First-principles data

r2SCAN with HSE06 band edges run on Y2ZnS4 [Pnma], Zn on Y's site, site 4a at 0 0 0 finished: no. of unpaired e⁻ (charge +3) = 0.00, no. of unpaired e⁻ (charge 0) = 1, no. of unpaired e⁻ (charge -1) = 0.00
r2SCAN+rVV10 with HSE06 band edges run on Sr2ZnBiP [P21/m, no. 11], O replacing P finished: no. of unpaired e⁻ (charge +1) = 0.00, no. of unpaired e⁻ (charge 0) = 1, no. of unpaired e⁻ (charge -1) = 0.00
r2SCAN with HSE06 band edges run on Sr2CuO2Br [R-3m, no. 166], interstitial H atom finished: no. of unpaired e⁻ (charge +1) = 0.00, no. of unpaired e⁻ (charge 0) = 1, no. of unpaired e⁻ (charge -1) = 0.00
r2SCAN+rVV10 with HSE06 band edges run on Sr4SbAsO [I4mm, no. 107], As-on-O antisite finished: no. of unpaired e⁻ (charge +2) = 1, no. of unpaired e⁻ (charge +1) = 0.00, no. of unpaired e⁻ (charge 0) = 1, no. of unpaired e⁻ (charge -1) = 0.00
r2SCAN with HSE06 band edges run on SrAl2GeO6 [C2/c], Sb on Ge's site finished: no. of unpaired e⁻ (charge +1) = 0.00, no. of unpaired e⁻ (charge 0) = 1, no. of unpaired e⁻ (charge -1) = 0.00
r2SCAN+rVV10 with HSE06 band edges run on ZnMoTeO6 [P21212, no. 18], vacancy on the O sublattice, Wyck. 4c, x/a = 0.15, y/b = 0.28, z/c = 0.57 finished: no. of unpaired e⁻ (charge +2) = 0.00, no. of unpaired e⁻ (charge +1) = 1, no. of unpaired e⁻ (charge 0) = 0.00, no. of unpaired e⁻ (charge -2) = 0.00
r2SCAN+rVV10 with HSE06 band edges run on AgIn2PSe2 [I-4m2, no. 119], vacancy on the In sublattice (remark: further charges may be stable) finished: no. of unpaired e⁻ (charge +1) = 0.00, no. of unpaired e⁻ (charge -1) = 0.00, no. of unpaired e⁻ (charge -2) = 1
r2SCAN+rVV10 with HSE06 band edges run on Ba3Al3As5 [R-3c, no. 167], La replacing Ba, crystallographic site 6a located at 0, 0, 0.25 finished: no. of unpaired e⁻ (charge +1) = 0.00, no. of unpaired e⁻ (charge 0) = 1
r2SCAN with HSE06 band edges run on Sr2Zr7O16 [R-3, no. 148], Sr-on-Zr antisite, Wyckoff position 18f (0.0, 0.37, 0.89) (remark: further charges may be stable) finished: no. of unpaired e⁻ (charge 0) = 0.00, no. of unpaired e⁻ (charge -1) = 1, no. of unpaired e⁻ (charge -2) = 0.00
r2SCAN+rVV10 with HSE06 band edges run on Bi(HSeO3)(SeO3) [Cc, no. 9], S replacing O, crystallographic site 4a located at 0.24, 0.23, 0.13 (remark: further charges may be stable) finished: no. of unpaired e⁻ (charge +2) = 0.00, no. of unpaired e⁻ (charge +1) = 1, no. of unpaired e⁻ (charge 0) = 0.00
r2SCAN with HSE06 band edges run on Y2MoO3(SeO3)3 [P-1, no. 2], O self-interstitial (remark: further charges may be stable) finished: no. of unpaired e⁻ (charge +1) = 1, no. of unpaired e⁻ (charge -2) = 0.00
r2SCAN with HSE06 band edges run on CuSCN [P63mc], interstitial N finished: no. of unpaired e⁻ (charge 0) = 1, no. of unpaired e⁻ (charge -1) = 0.00, no. of unpaired e⁻ (charge -2) = 1, no. of unpaired e⁻ (charge -3) = 0.00
r2SCAN with HSE06 band edges run on Y3ScO6 [Ia-3, no. 206], vacancy on the Y sublattice finished: no. of unpaired e⁻ (charge -2) = 1, no. of unpaired e⁻ (charge -3) = 0.00
r2SCAN+rVV10 with HSE06 band edges run on CdZnTe2 [P-4m2, no. 115], vacancy on the Zn sublattice finished: no. of unpaired e⁻ (charge 0) = 0.00, no. of unpaired e⁻ (charge -1) = 1, no. of unpaired e⁻ (charge -2) = 0.00
r2SCAN with HSE06 band edges run on Ge(SO3)2 [P21/c, no. 14], F replacing O, on the 4e position, fractional coordinates 0.3, 0.72, 0.59 finished: no. of unpaired e⁻ (charge +1) = 0.00, no. of unpaired e⁻ (charge 0) = 1, no. of unpaired e⁻ (charge -1) = 0.00
r2SCAN+rVV10 with HSE06 band edges run on K3NbSe4 [Pnma, no. 62], Ti replacing Nb (remark: further charges may be stable) finished: no. of unpaired e⁻ (charge 0) = 1, no. of unpaired e⁻ (charge -1) = 0.00
r2SCAN with HSE06 band edges run on Si2(CN2)N2 [Aea2, no. 41], Al replacing C finished: no. of unpaired e⁻ (charge +2) = 1, no. of unpaired e⁻ (charge +1) = 2, no. of unpaired e⁻ (charge 0) = 1, no. of unpaired e⁻ (charge -1) = 0.00
r2SCAN with HSE06 band edges run on Sr6ScAl(BO3)6 [R-3, no. 148], Li replacing Sr (remark: further charges may be stable) finished: no. of unpaired e⁻ (charge 0) = 1, no. of unpaired e⁻ (charge -1) = 0.00
r2SCAN with HSE06 band edges run on TiSn7O16 [Immm, no. 71], N replacing O, 8l Wyckoff site, x = 0, y = 0.19, z = 0.12 (remark: further charges may be stable) finished: no. of unpaired e⁻ (charge 0) = 1, no. of unpaired e⁻ (charge -1) = 0.00
r2SCAN with HSE06 band edges run on RbLaW2O8 [C2/m, no. 12], F replacing O, Wyckoff position 4i (0.08, 0, 0.91) finished: no. of unpaired e⁻ (charge +1) = 0.00, no. of unpaired e⁻ (charge 0) = 1, no. of unpaired e⁻ (charge -1) = 0.00
r2SCAN with HSE06 band edges run on RbBiCr4O14 [P21/c, no. 14], Bi-on-Rb antisite (remark: further charges may be stable) finished: no. of unpaired e⁻ (charge +2) = 0.00, no. of unpaired e⁻ (charge +1) = 1
r2SCAN with HSE06 band edges run on Sr2ZnS3 [Pnma, no. 62], Zn-on-Sr antisite, Wyck. 4c, x/a = 0.24, y/b = 0.25, z/c = 0.96 (remark: further charges may be stable) finished: no. of unpaired e⁻ (charge +2) = 0.00, no. of unpaired e⁻ (charge 0) = 0.00, no. of unpaired e⁻ (charge -1) = 1, no. of unpaired e⁻ (charge -2) = 0.00
r2SCAN with HSE06 band edges run on orthorhombic CaZrO3 [Pnma, no. 62], vacancy on the Ca sublattice (remark: further charges may be stable) finished: no. of unpaired e⁻ (charge +4) = 0.00, no. of unpaired e⁻ (charge +3) = 1, no. of unpaired e⁻ (charge +2) = 0.00, no. of unpaired e⁻ (charge -2) = 0.00
r2SCAN with HSE06 band edges run on BaW2TeO9 [P21, no. 4], interstitial H atom finished: no. of unpaired e⁻ (charge +1) = 0.00, no. of unpaired e⁻ (charge 0) = 1, no. of unpaired e⁻ (charge -1) = 0.00